Computed values

Al6TeO12 (P-1); HSE06; ΔHf: -2.68 eV per atom
NaTlAu2Te2 (P-3m1); r2SCAN+rVV10; solar-weighted absorptance of an optically thick sample: 64 %; visible light transmittance of a 10 nm film: 41 %; spectral width of the hyperbolic regime: 0.00 eV; interband ε2 averaged over 800–2500 nm: 8.6